Simulation summary

[BEEF-vdW] Ba4ZrTaRu2O12 (R-3m, no. 166) (remark: doubtful: it includes the strain energy of another functional's geometry): energy of mixing from Ba4ZrRu3O12 and Ba4ZrTa3O12 in the R-3m structure = -40.37 meV/atom